Computed values

compound, symmetry, theory, remark, result, expt.
tetragonal CuZr3Hf2, P4/mmm, r2SCAN, -, crystal density 9.151 g/cc; average nearest-neighbor distance ⟨dNN⟩ 3.001 angstrom; a-axis length 3.180 angstrom; c-axis length 12.45 angstrom; mean distance between the copper site and the 12 closest atoms 2.964 angstrom, -
amorphous (SiO2)0.824(Y2O3)0.094(B2O3)0.082, -, r²SCAN+rVV10, a learned potential made the glass, mass per unit volume 2.673 g/cc; elastic modulus (E) 58.359 GPa; average cation coordination 4.155; average bond length d_avg 1.748 angstrom; formation energy -3.039 eV per atom, -
metacinnabar (HgS), -, r2SCAN, -, crystal density 7.416 g/cc; average nearest-neighbor distance ⟨dNN⟩ 2.567 angstrom; a-axis length 5.929 angstrom; average distance d_avg from Hg to the 4 nearest atoms 2.567 angstrom, "density = 7.712 g/cm³ (metacinnabar, X-ray), a = 5.84 Å (β, zincblende, 298 K)"
trigonal RhCuS2, P3m1, r2SCAN, -, crystal density 5.92 g/cc; decomposition energy ΔEd (compound minus competing phases) 96 meV per atom; cohesive energy (E_coh) 4.22 eV per atom, -
hexagonal Al3RuY3Si2, P-62m, r2SCAN, -, crystal density 4.797 g/cc; average nearest-neighbor distance ⟨dNN⟩ 2.748 angstrom; a-axis length 6.897 angstrom; c-axis length 4.242 angstrom; mean distance between the ruthenium site and the 9 closest atoms 2.729 angstrom, -
SmRhSn, P-62m, r2SCAN, -, crystal density 9.50 g/cc; decomposition energy ΔEd (compound minus competing phases) -76 meV per atom; DOS at the Fermi level 0.80 per eV per atom, -
SrRhPdSb2, P4/nmm, r2SCAN, -, crystal density 7.90 g/cc, -
CsRbCu4F12, I-4m2, r²SCAN+rVV10, -, crystal density 4.50 g/cc; decomposition energy ΔEd (compound minus competing phases) 1 meV per atom; cohesive energy (E_coh) 3.76 eV per atom, -